Simulation summary

At the r2SCAN+rVV10 shifted to the HSE06 gap level, Bi2GaK2Li in Ibam, no. 72 shows a calculated onset above band gap of 0.54 eV, an onset of direct absorption at 10 per μm of 1.53 eV, a direct absorption at 589 nm of 38 per μm and an efficiency of an ideal solar cell 0.5 μm thick by direct absorption of 13.2 %.